Calculated properties

## AlAs₂Ga₃Sb₂ (space group Pmm2), at the lattice parameters of Ga₃AlP₂Sb₂
HSE06 results
softest optical mode frequency at q = 0 (negative if unstable): 53.07 cm⁻¹